At the r2SCAN meta-GGA level, HfSiC$_2$ in P3m1 shows a volume of the unit cell (12 atoms) of 156.1 Å³.
According to PBE+D3, BiSbTe$_3$ in R3m has a cell volume (hexagonal axes) of 507.9 Å³ and a number of formula units Z of 3.
According to r2SCAN meta-GGA, HgZn3SeTe3 in R3m has a unit cell volume (hexagonal axes) of 688.5 Å³ and a number of formula units Z of 3.
According to r2SCAN meta-GGA, Ba$_2$AuP in I4$_1$/amd has a unit cell volume (Z = 4) of 589.3 Å³.
According to r2SCAN meta-GGA, MgIr$_4$Al$_3$ in P4/mmm has a cell volume V of 109.4 Å³, a number of formula units Z of 1 and a volume per atom of 13.67 Å³.
According to MACE-MPA-0 (machine-learned potential), SbAl3N2P2 in P3m1 has a conventional cell volume of 129.7 Å³ and a number of formula units Z of 1.
At the DFT (PBEsol) level, Si$_3$CO$_8$ in C2 shows a conventional cell volume of 280.9 Å³, a number of formula units Z of 2 and a volume per atom of 11.71 Å³.
According to BLYP, Na$_3$Ag$_3$As$_2$ in R$\bar{3}$m has a conventional cell volume (hexagonal axes) of 609.0 Å³ and a number of atoms in the cell of 24.
At the DFT (PBEsol) level, HfTiPt$_3$Ni$_3$ in Fmmm shows a unit cell volume of 873.1 Å³ and a number of formula units Z of 8.
At the HSE06+D3 level, Cu$_2$ZnSnTe$_2$Se$_2$ in C2 shows a unit-cell volume (16 atoms) of 396.6 Å³.
According to r2SCAN meta-GGA, In$_3$Ga in Imm2 has a unit cell volume of 197.2 Å³, a number of formula units Z of 2 and a volume per atom of 24.65 Å³.
At the r2SCAN+rVV10 level, B5AsN4 in P1 shows a conventional cell volume of 198.0 Å³ and a number of formula units Z of 2.